DFT results

vdW-DF-cx predicts that a neutral Ba monovacancy in Ba₂Cu₄SnGe₃ (space group No. 115) (30-atom cell, from the pure elements) (remark: doubtful: it includes the strain energy of another functional's geometry) has a defect formation enthalpy ΔH_f of 4.45 eV.